formula; space group; theory; crystallographic density Dx [g/cm^3]; signed distance to the hull of all other phases (positive above) [meV atom⁻¹]; atomisation energy per atom [eV atom⁻¹]
YRhGeO5; No. 55; r2SCAN meta-GGA; 6.32; 30; 5.67